Within r2SCAN meta-GGA, BaCuGe (Pnma) is found to have an imaginary part of the interband dielectric function at 3 eV of 9.2 and an imaginary part of the interband dielectric function at 5 eV of 5.6.